{"formula": "InGaSe2", "sg": "Pm", "xc": "PBE+D3(BJ)", "volume of the conventional unit cell [Å³]": 428.8, "number of formula units Z": 4, "volume per atom [Å³]": 26.80}